GW (G0W0@PBEsol) run on ordered Ga₀.₂₅Al₀.₇₅As [P3m1] finished: calculated smallest direct gap = 1.875 eV; vs lab value: Ga0.25Al0.75As (alloy, F-43m): smallest direct gap = 2.42 eV (300 K, Schottky barrier photoresponse)